HSE06 + SOC predicts that holes in AgCuZnGeTe4 [I-4] has a (PF/τ)_max (300 K) of 4.1 ×10¹⁰ W/(m K² s), a (PF/τ)_max (600 K) of 15 ×10¹⁰ W/(m K² s) and a (PF/τ)_max (900 K) of 32 ×10¹⁰ W/(m K² s).
r2SCAN + SOC predicts that holes in Cu2CdGeTe3Se [Cm] (remark: The undoped crystal's own electrons and holes change the coefficient by 10 μV/K or more up to 10¹⁹ per cm³ at 300 K, up to 10²⁰ at 600 K and up to 10²⁰ at 900 K, and the second set's often at heavier doping and lower temperature too. Those values, of which some even have their sign reversed, hang on the gap, and on giving electrons and holes the same relaxation time. r2SCAN usually makes a gap too narrow. HSE06 gives these bands a gap of 0.52 eV) has a (PF/τ)_max (300 K) of 5.5 ×10¹⁰ W/(m K² s), a (PF/τ)_max (600 K) of 22 ×10¹⁰ W/(m K² s) and a (PF/τ)_max (900 K) of 43 ×10¹⁰ W/(m K² s).
r2SCAN + SOC predicts that holes in the valence band of AlGaP2S8 [P222] has a (PF/τ)_max (300 K) of 5.5 ×10¹⁰ W/(m K² s), a (PF/τ)_max (600 K) of 12 ×10¹⁰ W/(m K² s) and a (PF/τ)_max (900 K) of 15 ×10¹⁰ W/(m K² s).
r2SCAN + SOC predicts that electrons in the conduction band of Ga2Th [I4_1/amd] (remark: The undoped crystal's own electrons and holes change the coefficient by 10 μV/K or more up to 10²⁰ per cm³ at 300 K, up to 10²¹ at 600 K and up to 10²¹ at 900 K, and the second set's often at heavier doping and lower temperature too. Those values, of which some even have their sign reversed, hang on the overlap, and on giving electrons and holes the same relaxation time. r2SCAN can close a real gap. HSE06 gives these bands no gap) has a (PF/τ)_max (300 K) of 65 ×10¹⁰ W/(m K² s), a (PF/τ)_max (600 K) of 94 ×10¹⁰ W/(m K² s) and a (PF/τ)_max (900 K) of 70 ×10¹⁰ W/(m K² s).
HSE06 + SOC predicts that holes in the valence band of Ga2SrBa2As4 [C2/m] has a (PF/τ)_max (300 K) of 8.2 ×10¹⁰ W/(m K² s), a (PF/τ)_max (600 K) of 24 ×10¹⁰ W/(m K² s) and a (PF/τ)_max (900 K) of 35 ×10¹⁰ W/(m K² s).
r2SCAN + SOC predicts that electrons in the conduction band of HgAg2SiTeSe3 [Cm] (remark: The undoped crystal's own electrons and holes change the coefficient by 10 μV/K or more up to 10¹⁸ per cm³ at 600 K and up to 10¹⁹ at 900 K, and the second set's often at heavier doping and lower temperature too. Those values hang on the gap, and on giving electrons and holes the same relaxation time. r2SCAN usually makes a gap too narrow. HSE06 gives these bands a gap of 0.81 eV) has a (PF/τ)_max (300 K, abs(S) ≥ 100 μV/K) of 1.2 ×10¹⁰ W/(m K² s), a (PF/τ)_max (600 K, abs(S) ≥ 100 μV/K) of 6.0 ×10¹⁰ W/(m K² s) and a (PF/τ)_max (900 K, abs(S) ≥ 100 μV/K) of 26 ×10¹⁰ W/(m K² s).
HSE06 + SOC gives holes in Mg3HfTi2N6 [C2/m] a (PF/τ)_max (300 K) of 13 ×10¹⁰ W/(m K² s), a (PF/τ)_max (600 K) of 40 ×10¹⁰ W/(m K² s) and a (PF/τ)_max (900 K) of 72 ×10¹⁰ W/(m K² s).
HSE06 + SOC predicts that holes in the valence band of I-copper tungsten selenide has a (PF/τ)_max (300 K, abs(S) ≥ 100 μV/K) of 11 ×10¹⁰ W/(m K² s).
r2SCAN + SOC predicts that electrons in MoS2 [P-6m2] has a (PF/τ)_max (300 K) of 24 ×10¹⁰ W/(m K² s), a (PF/τ)_max (600 K) of 64 ×10¹⁰ W/(m K² s) and a (PF/τ)_max (900 K) of 94 ×10¹⁰ W/(m K² s).
HSE06 + SOC predicts that electrons in the conduction band of Nb3Sc11O24 [P1] (remark: The electrons are so heavy that they may hop rather than move in bands, which the calculation assumes) has a (PF/τ)_max (300 K) of 3.2 ×10¹⁰ W/(m K² s), a (PF/τ)_max (600 K) of 3.0 ×10¹⁰ W/(m K² s) and a (PF/τ)_max (900 K) of 2.5 ×10¹⁰ W/(m K² s).
HSE06 + SOC predicts that holes in the valence band of ScBa3Te5 [P6_3/mcm] has a (PF/τ)_max (300 K) of 0.59 ×10¹⁰ W/(m K² s), a (PF/τ)_max (600 K) of 0.066 ×10¹⁰ W/(m K² s) and a (PF/τ)_max (900 K) of 0.11 ×10¹⁰ W/(m K² s).
r2SCAN + SOC predicts that electrons in the conduction band of SnRbIO6 [P6_322] has a (PF/τ)_max (300 K) of 3.3 ×10¹⁰ W/(m K² s), a (PF/τ)_max (600 K) of 9.0 ×10¹⁰ W/(m K² s) and a (PF/τ)_max (900 K) of 15 ×10¹⁰ W/(m K² s).
HSE06 + SOC predicts that holes in marcasite-type FeP2 [Pnnm] has a (PF/τ)_max (300 K) of 30 ×10¹⁰ W/(m K² s), a (PF/τ)_max (600 K) of 79 ×10¹⁰ W/(m K² s) and a (PF/τ)_max (900 K) of 120 ×10¹⁰ W/(m K² s).
r2SCAN + SOC predicts that electrons in the conduction band of bismuth metasilicate [Cmc2_1] has a (PF/τ)_max (300 K) of 5.3 ×10¹⁰ W/(m K² s), a (PF/τ)_max (600 K) of 13 ×10¹⁰ W/(m K² s) and a (PF/τ)_max (900 K) of 19 ×10¹⁰ W/(m K² s).
r2SCAN + SOC predicts that holes in iridarsenite (IrAs2) [P21/c] (remark: The undoped crystal's own electrons and holes change the coefficient by 10 μV/K or more up to 10¹⁸ per cm³ at 900 K, and the second set's often at heavier doping and lower temperature too. Those values hang on the gap, and on giving electrons and holes the same relaxation time. r2SCAN usually makes a gap too narrow. HSE06 gives these bands a gap of 1.28 eV) has a (PF/τ)_max (300 K) of 25 ×10¹⁰ W/(m K² s), a (PF/τ)_max (600 K) of 62 ×10¹⁰ W/(m K² s) and a (PF/τ)_max (900 K) of 89 ×10¹⁰ W/(m K² s).
r2SCAN + SOC predicts that electrons in the conduction band of TiAl3-type Ga3Ta (remark: The undoped crystal's own electrons and holes change the coefficient by 10 μV/K or more up to 10²¹ per cm³ at 300 K, up to 10²¹ at 600 K and up to 10²¹ at 900 K, and the second set's often at heavier doping and lower temperature too. Those values hang on the overlap, and on giving electrons and holes the same relaxation time. HSE06 gives these bands no gap) has a (PF/τ)_max (300 K) of 9.0 ×10¹⁰ W/(m K² s), a (PF/τ)_max (600 K) of 28 ×10¹⁰ W/(m K² s) and a (PF/τ)_max (900 K) of 47 ×10¹⁰ W/(m K² s).